3C-SiC:OV⁰ at ε = (+1.5, +1.5, −1)%; ΔSCF r2SCAN; zero-phonon line (ZPL): 1.016 eV